## gallium selenide (Ga₂Se₅) [C2/m]
HSE06 results
birefringence at 248 nm from the HSE06 band structure: 1.740
real part of the complex refractive index at 248 nm from HSE06 bands: 2.31